DFT results

r2SCAN predicts that Ca2SiO4 (#164) has a volume of the unit cell (Z = 2) of 181.0 Å³.
r2SCAN+rVV10 gives CsMgFeSeS2 (Cmcm) a volume of the unit cell (24 atoms) of 628.3 Å³.